First-principles data

SrAl2Te4 (space group I422, #97) / HSE / theoretical band-gap energy 2.1 eV
Sc2P3N7 (space group P-421m) / r²SCAN (remark: without LO-TO splitting) / highest optical phonon frequency at Γ 1178 cm⁻¹
HfTa5Mn6 (space group Cmmm, #65) / r²SCAN / real part of the relative permittivity at 633 nm 21 / imaginary dielectric function ε2(633 nm) 33
LiFeSnPbO6 (space group R3) / LDA+U (remark: doubtful: it includes the strain energy of another functional's geometry) / mixing energy relative to LiFePb2O6 and LiFeSn2O6 in the R3 structure 56.95 meV atom⁻¹
Ir2Ni3Pt9Ag2 (space group I4/mmm, #139) / GGA-PBEsol / heat of formation 0.0 eV/atom
Na14Mg2Te9 (space group P-3, #147), Mg-on-Na antisite (Mg_Na), Wyck. 2c, x/a = 0, y/b = 0, z/c = 0.25 / r²SCAN+rVV10 with HSE06 band edges (remark: further charges may be stable) / number of unpaired electrons in the +1 charge state 0.00 / number of unpaired electrons in the 0 charge state 1
Ba2In2O5 (space group Ima2) / r²SCAN / powder SHG coefficient 1.56 pm/V / maximum SHG coefficient d for parallel pump and harmonic polarizations 2.61 pm/V / Miller's delta 0.049 pm/V
Co7Pd4Ni3 (space group P3m1) / PBEsol+SOC / near-Fermi-level density of states (DOS, window half-width ≈ 0.4 eV) 1.183 states/eV per atom / highest spin magnetic moment among all atomic sites 1.809 μB / maximum absolute m_orb over all atomic sites 0.093 μB
Ba4NiTaO8 (space group Cmmm, #65) / B3PW91 / highest spin magnetic moment among all atomic sites 0.992 μB
Mg2ZnN2 (space group I4/mmm, #139), Cr substituting for Mg (Cr_Mg) / r²SCAN with HSE06 band edges (remark: further charges may be stable) / (2+/3+) level relative to the valence band maximum 0.26 eV / (2+/3+) level's depth below the conduction band minimum 1.07 eV
BaCaPCl (space group R3m, #160) / GGA-PBEsol (remark: without LO-TO splitting) / highest optical phonon frequency at Γ 251 cm⁻¹
RbSb2 (space group C2/m, #12), C substituting for Sb (C_Sb), Wyck. 4i, x/a = 0.1, y/b = 0, z/c = 0.61 / r²SCAN+rVV10 with HSE06 band edges / (0/+) level relative to the valence band maximum 0.09 eV / (0/+) level's depth below the conduction band minimum 0.80 eV / (-/0) level relative to the valence band maximum 0.54 eV / (-/0) level's depth below the conduction band minimum 0.34 eV